Simulation summary

compound & symmetry & case & theory & remark & result & experiment \\
\hline
Ti2PTe2 & P-3m1 & - & r²SCAN+rVV10 & - & barrier height for layer gliding 1.54 meV Å⁻²; interlayer sliding barrier (at the harder gap if there are two) 1.54 meV Å⁻² & - \\
SrSc2F8 & No. 12 & La substitutional on Sr (La_{Sr}) & r²SCAN with HSE06 band edges & further charges may be stable & number of unpaired electrons (q = +1) 0.00; number of unpaired electrons (q = 0) 1 & - \\
Ta2O5 (tantalum pentoxide) & No. 59 & under biaxial strain of -1% in the (001) plane & HSE06+BSE & - & binding energy of the lowest zero-momentum exciton 0.708 eV; BSE refractive index at 589 nm 2.221 & unstrained Ta2O5 (phase not stated): refractive index 2.24 (single crystal, at 514.5 nm) \\
R-3m SrSn2As2(0001) on P-6m2 InSe(0001) & - & - & r²SCAN+rVV10 with HSE06 band edges & this method failed a lab check: a barrier's change between two metals on one substrate & Φ_Bn -0.42 eV; Φ_Bp 1.52 eV & - \\
C22H28Cl6O9 & No. 160 & - & r²SCAN+rVV10 shifted to the HSE06 gap & - & refractive index perpendicular to the c axis at 589 nm 1.67; RI at 589 nm (along c) 1.63 & - \\
Na2Mg3Mo4O16 & No. 1 & - & r2SCAN & - & formation energy from the elements -2.43 eV atom⁻¹ & - \\
LaY6In & No. 123 & - & r2SCAN & - & reflectivity at 450 nm 50 %; reflectivity at 550 nm 54 %; reflectivity at 633 nm 56 %; reflectivity at 650 nm 57 % & - \\
ordered K0.5Na0.5TlI2 & No. 10 & -3% uniaxial strain parallel to [100] & HLE16 & - & theoretical E_g 4.48 eV & - \\
Sc5Sn2 & No. 15 & - & r2SCAN & - & 3d orbital population per Sc atom (occupied states) 1.9; mean energy of the filled scandium 3d states measured from the Fermi level -1.21 eV; 5s orbital population per Sn atom (occupied states) 1.4; mean energy of the filled tin 5s states measured from the Fermi level -7.84 eV; 5p orbital population per Sn atom (occupied states) 3.3; mean energy of the filled tin 5p states measured from the Fermi level -2.62 eV & - \\
AgAuSn6 & No. 148 & - & r2SCAN & - & bandwidth of hyperbolic dispersion 0.00 eV; interband ε_2 averaged over 800–2500 nm 84 & - \\
ScVIr2Sb2 & I-42d & - & r²SCAN with the gap of HSE06, with independent particles & - & film k at 365 nm 2.55; refractive index n of the film at 365 nm 3.86 & - \\
KFe2(PO4)2 & No. 14 & - & r²SCAN+U & - & E above hull 0.0 meV atom⁻¹; ρ 3.45 g cm⁻³ & - \\
Ca2RhP & No. 160 & - & r²SCAN+rVV10 & - & formation energy from the elements -0.87 eV atom⁻¹ & - \\
Ca2PdAu6 & No. 164 & - & r2SCAN & - & Fermi-level density of states 0.27 per eV per atom & - \\
SrBiGaS4 & P21/m & - & r²SCAN + spin-orbit coupling & - & SOC-induced valence-band spin splitting 0.00 meV; linear-in-k valence-band spin-splitting parameter 0.00 eV Å; magnitude of the conduction-band spin splitting 0.00 meV; spin-splitting coefficient α for conduction electrons 0.00 eV Å & - \\
Ca2ScTaO6 & P21/c & - & r2SCAN & - & F_vib(50 K) 63 meV atom⁻¹; F_vib(100 K) 62 meV atom⁻¹; F_vib(200 K) 53 meV atom⁻¹; F_vib(298 K) 37 meV atom⁻¹; F_vib(600 K) -50 meV atom⁻¹; F_vib(1000 K) -222 meV atom⁻¹ & - \\
TiPtCu & No. 107 & - & r2SCAN & - & lightness in the CIE L*a*b* color space 72; redness (a*) 2; CIELAB b* -8; CIELAB chroma C* 8 & - \\
In2Ga4AlP7 & R3m & at 4.5 GPa & r2SCAN & - & theoretical E_g 1.48 eV & - \\
SrMgAu & No. 62 & - & r2SCAN & - & elastic modulus c11 69.7 GPa; elastic modulus c12 38.9 GPa; elastic modulus c13 28.0 GPa; elastic modulus c22 64.5 GPa; elastic modulus c23 39.3 GPa; elastic modulus c33 55.1 GPa & - \\
CaAgAs(11-21) & No. 189 & outermost layer 2 As, subsurface 2 Ca & r2SCAN & - & work function Φ 4.23 eV & - \\
RhCoRu2Ni2 & No. 8 & - & HSEsol & - & net spin moment 1.03 μ_B/atom & - \\
ordered ZrCuSiAs0.5P0.5 & No. 99 & - & r2SCAN & - & d_NN(Cu–P) 2.39 Å; d_NN(Cu–As) 2.51 Å; closest Si–Si contact distance 2.56 Å; d_NN(Zr–P) 2.73 Å; d_NN(Zr–As) 2.75 Å & - \\
Ru3Pt & No. 221 & - & r2SCAN & - & formation energy from the elements 0.06 eV atom⁻¹ & - \\
Na2PuO3 & No. 15 & - & r2SCAN & - & m*_DOS (electrons) 9.6 m_e; effective density of states in the conduction band at 300 K 7.5e+20 cm^-3; energy of the next same-spin conduction band above the lowest conduction band 0.00 eV; E_CBM(opposite spin) − E_CBM 1.22 eV; effective mass of holes 3.4 m_e; hole density-of-states effective mass 5.5 m_e & - \\